| Compound | Symmetry | Functional | Result |
|---|---|---|---|
| A15 AuZr3 | - | hybrid DFT (HSE06) | unit cell volume 167.3 Å³; number of atoms in the cell 8 |
| 2H-CuInO2 | P63/mmc | DFT (LDA) | volume of the unit cell 106.3 Å³; number of atoms in the cell 8; volume per atom 13.28 Å³ |